First-principles data

[r2SCAN+rVV10] Ca₂TeSe (R-3m): Ca c-axis RMS displacement at 298 K = 0.101 Å, √⟨u_⊥c²⟩ of Ca at 298 K = 0.102 Å, Te c-axis RMS displacement at 298 K = 0.093 Å, √⟨u_⊥c²⟩ of Te at 298 K = 0.095 Å, Se c-axis RMS displacement at 298 K = 0.095 Å, √⟨u_⊥c²⟩ of Se at 298 K = 0.094 Å
[LDA] LiZnCl₃, neutral Cl-site vacancy (2-fold site) in a sheet, 40-atom cell, μ_i = μ_i(pure element) (remark: doubtful: it includes the strain energy of another functional's geometry): E_form = 4.08 eV
[r2SCAN+rVV10] Ca₁₀Bi₄O₃ (I4/mmm): average interband ε₂ between 800 and 2500 nm = 10
[r²SCAN] LaAu₃ (Fm-3m): volume-normalized absorption cross section of a small nanosphere in water (400–700 nm) = 30 μm²/μm³, volume-normalized absorption cross section of a small nanosphere in water (700–1350 nm) = 3.8 μm²/μm³
[r²SCAN] Hf3Ni4Ge2Si2 (C2/m), Ga substituting for Si, 1 in 6: density of states N(E) averaged over approximately E_F ± 0.4 eV = 0.359 states/eV per atom
[r²SCAN] (001)-oriented Mo₈P₅ surface (Pm), top layer Mo, then Mo and P: WF = 4.51 eV
[r²SCAN] BiVO₄ (BVO) (Pbcn): effective mass of electrons = 1.70 m_0
[r²SCAN] La₃PdGa₅O₁₄ (P321): centre of the most intense infrared absorption band = 652 1/cm, intensity of the strongest infrared line = 1614 km/mol, total intensity of the IR-active modes = 15633 km/mol, maximum polar LO phonon wavenumber = 755 1/cm
[r²SCAN] PdP₃ (palladium triphosphide) (Im-3): unscreened Drude ħω_p = 2.51 eV, total solar absorptance of an opaque surface = 49 %, daylight transmittance of a 10 nm film = 17 %, average interband ε₂ between 800 and 2500 nm = 21
[r2SCAN+rVV10] SnBr₄ (tin tetrabromide) (P2₁/c): 44 component of the elastic stiffness tensor in Voigt notation = 5.5 GPa, 55 component of the elastic stiffness tensor in Voigt notation = 6.3 GPa, 66 component of the elastic stiffness tensor in Voigt notation = 5.2 GPa, 15 component of the elastic stiffness tensor in Voigt notation = 0.9 GPa, 25 component of the elastic stiffness tensor in Voigt notation = -0.6 GPa, 35 component of the elastic stiffness tensor in Voigt notation = 1.1 GPa
[r2SCAN+U+rVV10 shifted to the HSE06 gap] Cu3NiCl8 (C2/m): calculated onset energy in excess of the band gap E_g = 0.36 eV, direct absorption onset at α = 10 μm⁻¹ = 3.10 eV, direct absorption coefficient at 589 nm = 0.00 per μm, ideal solar cell efficiency for a 0.5 μm thick absorber with direct absorption only = 9.7 %
[r²SCAN] VCrMn (I4mm): 3d orbital population per V atom (occupied states) = 3.9, DOS-weighted average of E − E_F over occupied V 3d states = -1.68 eV, 3d orbital population per Cr atom (occupied states) = 5.1, DOS-weighted average of E − E_F over occupied Cr 3d states = -2.11 eV, 3d orbital population per Mn atom (occupied states) = 5.7, DOS-weighted average of E − E_F over occupied Mn 3d states = -2.72 eV